DFT results

| formula | symmetry | functional | vib. free energy (50 K) [meV per atom] | vib. free energy (100 K) [meV per atom] | vib. free energy (200 K) [meV per atom] | vib. free energy (298 K) [meV per atom] | vib. free energy (600 K) [meV per atom] | vib. free energy (1000 K) [meV per atom] |
|---|---|---|---|---|---|---|---|---|
| Mg6Ge2Si | Immm | r²SCAN | 38 | 36 | 23 | -1 | -116 | -328 |
| Ru | P6_3/mmc | r²SCAN | 32 | 30 | 14 | -13 | -139 | -364 |
| Mn3PSe8 | R-3m | r2SCAN+rVV10 | 32 | 29 | 11 | -18 | -148 | -380 |
| Ti4GeN3 | P6_3/mmc | r²SCAN | 65 | 64 | 57 | 42 | -41 | -206 |
| CdMn3Br8 | R-3m | r2SCAN+U+rVV10 | 20 | 14 | -13 | -52 | -214 | -490 |
| IrO(PO4) | C2/c | r²SCAN | 90 | 88 | 81 | 69 | -2 | -148 |
| olivine LiMnPO4 | - | r2SCAN+U | 83 | 82 | 74 | 60 | -17 | -172 |
| SrCdB2O5 | C2/c | r²SCAN | 92 | 91 | 81 | 65 | -15 | -173 |